Simulation summary

Sr2InAg4Ga3 (P-4m2) / PET-OMAD-S (machine-learned potential) / unit cell volume: 219.8 Å³ / number of formula units Z: 1
YAgOTe (P3m1, #156) / PBE / unit cell volume (Z = 1): 93.95 Å³
Al₄NAs₃ (Pmm2, #25) / BEEF-vdW / volume of the conventional unit cell: 157.2 Å³ / number of atoms in the cell: 8 / volume per atom: 19.65 Å³
SrMgO₂ (P4/nmm, #129) / r²SCAN+rVV10 / cell volume V (8 atoms): 108.2 Å³ / volume per atom: 13.53 Å³
FeHfF₆ (R3̄m, #166) / r2SCAN / cell volume (hexagonal axes, Z = 3): 399.3 Å³
Zr2Ni2Pd2InAl (P-4m2) / r2SCAN / unit cell volume (8 atoms): 128.4 Å³
YbGd₂In₃ (P3̄m1, #164) / r2SCAN / volume of the conventional unit cell: 161.9 Å³ / number of formula units Z: 1
YSc₃AlN₅ (Imm2, #44) / PBE / unit cell volume: 232.9 Å³ / number of atoms in the cell: 20 / volume per atom: 11.64 Å³
Hg₃ZnSe₂Te₂ (R3m, #160) / optPBE-vdW / unit cell volume (hexagonal axes): 778.8 Å³ / number of formula units Z: 3
Ti₂Fe₃Ge₂ (R3m, #160) / r2SCAN / unit cell volume (hexagonal axes, 21 atoms): 281.4 Å³ / volume per atom: 13.40 Å³
WNbSi₄C₆ (P3m1, #156) / SevenNet-0 (machine-learned potential) / unit-cell volume: 137.4 Å³ / number of formula units Z: 1
Sc4GaSnN (Cmcm) / r2SCAN / volume of the conventional unit cell (28 atoms): 548.8 Å³
Sr₃PbS (Cmcm, #63) / r2SCAN / unit cell volume (Z = 4): 711.2 Å³
NiScSbO₅ (P3c1, #158) / r²SCAN+U / unit-cell volume: 528.5 Å³ / number of formula units Z: 6
SiGe3C4 (P-43m) / GFN1-xTB (tight binding) / unit cell volume: 96.54 Å³ / number of atoms in the cell: 8
Ac₂O₂(CN₂) (Cmce, #64) / PBE / volume of the unit cell (28 atoms): 463.1 Å³ / volume per atom: 16.54 Å³
LaNbMnGe2 (I-4m2) / r2SCAN / volume of the conventional unit cell: 204.6 Å³ / number of atoms in the cell: 10 / volume per atom: 20.46 Å³
NiAu7 (Fm-3m) / r2SCAN / volume of the unit cell: 534.9 Å³ / number of formula units Z: 4
Nd4AsS3 (I4/mmm) / r²SCAN+rVV10 / volume of the conventional unit cell (Z = 2): 391.8 Å³ / volume per atom: 24.49 Å³
TiZn₂Ge (P4/mmm, #123) / r2SCAN / unit cell volume: 58.76 Å³ / number of formula units Z: 1 / volume per atom: 14.69 Å³
Ti6Ga2N (P-3m1) / r2SCAN / cell volume (Z = 1): 133.1 Å³
Y₄Pd₄SiBi (P4/m, #83) / PBE / unit cell volume (Z = 1): 219.8 Å³ / volume per atom: 21.98 Å³
TiP₂O₆F₂ (P3̄, #147) / rVV10 / unit cell volume (11 atoms): 144.9 Å³ / volume per atom: 13.17 Å³
cerium hexaboride (Pm3̄m, #221) / PBE / cell volume V (Z = 1): 69.79 Å³
Cu6InP3 (P3m1) / r²SCAN+rVV10 / cell volume V: 1214 Å³ / number of formula units Z: 8 / volume per atom: 15.18 Å³
LiYTe₂ (P4/mmm, #123) / PBEsol / unit-cell volume (Z = 1): 110.2 Å³
Rb₂Cs₂PCl (R3̄m, #166) / PET-MAD-S 1.6 (machine-learned potential) / volume of the unit cell (hexagonal axes, Z = 3): 823.8 Å³ / volume per atom: 45.77 Å³
Ir2Ta (Pnma) / SevenNet-0 (machine-learned potential) / cell volume V (12 atoms): 187.8 Å³
LaHCl₂ (P6₃/mmc, #194) / HSE06+D3(BJ) / cell volume V: 172.9 Å³ / number of formula units Z: 2
Hg₂SSe (P4̄m2, #115) / PET-MAD-S 1.6 (machine-learned potential) / unit-cell volume (4 atoms): 111.8 Å³ / volume per atom: 27.94 Å³
Yb₃Cu₂O₄Br₂ (I4/mmm, #139) / r²SCAN+rVV10 / cell volume V (22 atoms): 342.5 Å³ / volume per atom: 15.57 Å³
cubic rubidium sulfide / PW91 / conventional cell volume (Z = 4): 474.5 Å³ / volume per atom: 39.54 Å³